Simulation summary

rhombohedral Ba2LaAuO6 (space group No. 148), element: Au by r²SCAN, harmonic => upper-to-lower edge frequency ratio of the lowest phonon band gap (r2SCAN, 1 if no gap) 1.16, r2SCAN ZPE 51.4 meV atom⁻¹, r2SCAN vibrational entropy at 298 K 273 J/(mol K), average vibrational frequency of Au (r2SCAN) 206 cm^-1, r²SCAN average force constant of gold 754 N/m, RMS displacement of Au along one axis at 0 K (r2SCAN) 0.0251 angstrom
Ga15BiSb16 (space group I-43m), element: Bi by r²SCAN+rVV10, harmonic => upper-to-lower edge frequency ratio of the lowest phonon band gap (r2SCAN, 1 if no gap) 1.15, r2SCAN ZPE 26.1 meV atom⁻¹, r2SCAN vibrational entropy at 298 K 1258 J/(mol K), average vibrational frequency of Bi (r2SCAN) 85 cm^-1, r²SCAN average force constant of bismuth 121 N/m, RMS displacement of Bi along one axis at 0 K (r2SCAN) 0.0388 angstrom
monoclinic SnAs2O7 (space group No. 5) by r²SCAN, harmonic => upper-to-lower edge frequency ratio of the lowest phonon band gap (r2SCAN, 1 if no gap) 1.03, r2SCAN ZPE 77.9 meV atom⁻¹, r2SCAN vibrational entropy at 298 K 189 J/(mol K)
tetragonal Hf2TiN3 (space group No. 139) by r²SCAN, harmonic => upper-to-lower edge frequency ratio of the lowest phonon band gap (r2SCAN, 1 if no gap) 1.6, r2SCAN ZPE 63.2 meV atom⁻¹, r2SCAN vibrational entropy at 298 K 122.4 J/(mol K)